Calculated properties

With r²SCAN+rVV10, we obtain for NpSr2Rb3Se6 [No. 12] an E(VB) − E(VB−1) in the spin channel of the valence-band maximum of 0.11 eV.

With r²SCAN+U, we obtain for GaCoLi2F8 [No. 65] an E(VB) − E(VB−1) in the spin channel of the valence-band maximum of 0.20 eV.

Calculations on WSnFeO6 [No. 15] with r²SCAN+U yield an E(VB) − E(VB−1) in the spin channel of the valence-band maximum of 0.00 eV.

With r2SCAN, we obtain for CrPm6Si2S14 [No. 1] an E(VB) − E(VB−1) in the spin channel of the valence-band maximum of 1.21 eV.

Calculations on PuCs2I6 [No. 225] with r²SCAN+rVV10 yield an E(VB) − E(VB−1) in the spin channel of the valence-band maximum of 0.00 eV.

Calculations on Y2CeK3S6 [No. 12] with r²SCAN+rVV10 yield an E(VB) − E(VB−1) in the spin channel of the valence-band maximum of 2.02 eV and a depth of the opposite-spin valence-band top below the VBM of 1.99 eV.

With r2SCAN, we obtain for PdHgCuO4 [No. 74] an E(VB) − E(VB−1) in the spin channel of the valence-band maximum of 0.02 eV.

Calculations on TcIn3Na3O8 [No. 166] with r2SCAN yield an E(VB) − E(VB−1) in the spin channel of the valence-band maximum of 0.00 eV.

With r2SCAN, we obtain for SnUNa2S4 [No. 10] an E(VB) − E(VB−1) in the spin channel of the valence-band maximum of 0.22 eV.

Calculations on VSnKSe4 [No. 6] with r²SCAN+rVV10 yield an E(VB) − E(VB−1) in the spin channel of the valence-band maximum of 0.02 eV.

With r²SCAN+U, we obtain for BiFeB2O6 [No. 148] an E(VB) − E(VB−1) in the spin channel of the valence-band maximum of 0.19 eV.

With r²SCAN+U, we obtain for Ni2Ba2KF9 [No. 160] an E(VB) − E(VB−1) in the spin channel of the valence-band maximum of 0.00 eV and a depth of the opposite-spin valence-band top below the VBM of 0.08 eV.

With r²SCAN+U+rVV10, we obtain for VK2Cl4F2 [No. 12] an E(VB) − E(VB−1) in the spin channel of the valence-band maximum of 0.05 eV.

Calculations on CoLi2P2O7 [No. 15] with r²SCAN+U yield an E(VB) − E(VB−1) in the spin channel of the valence-band maximum of 0.21 eV.

With r²SCAN+rVV10, we obtain for Mn3Cs2Se4 [No. 72] an E(VB) − E(VB−1) in the spin channel of the valence-band maximum of 0.01 eV.

With r2SCAN, we obtain for Pu2SrH8 [No. 12] an E(VB) − E(VB−1) in the spin channel of the valence-band maximum of 0.14 eV.

Calculations on ULaO4 [No. 166] with r²SCAN+U yield an E(VB) − E(VB−1) in the spin channel of the valence-band maximum of 1.46 eV.

With r2SCAN, we obtain for Na6GaF12 [R-3] an E(VB) − E(VB−1) in the spin channel of the valence-band maximum of 0.00 eV and a depth of the opposite-spin valence-band top below the VBM of 0.02 eV.

With r2SCAN, we obtain for Mn2Ba2As2O [No. 12] an E(VB) − E(VB−1) in the spin channel of the valence-band maximum of 0.12 eV.

Calculations on Ti2KF7 [No. 10] with r²SCAN+U yield an E(VB) − E(VB−1) in the spin channel of the valence-band maximum of 0.09 eV.

With r²SCAN+U, we obtain for PuUNa2Br8 [No. 10] an E(VB) − E(VB−1) in the spin channel of the valence-band maximum of 0.00 eV and a depth of the opposite-spin valence-band top below the VBM of 2.13 eV.

With r2SCAN, we obtain for MnCa2H6 [No. 225] an E(VB) − E(VB−1) in the spin channel of the valence-band maximum of 0.00 eV.

With r²SCAN+U, we obtain for Ni2TlCs3F9 [No. 164] an E(VB) − E(VB−1) in the spin channel of the valence-band maximum of 1.23 eV.

Calculations on CuSn(BO3)2 [P-1] with r2SCAN yield an E(VB) − E(VB−1) in the spin channel of the valence-band maximum of 0.46 eV.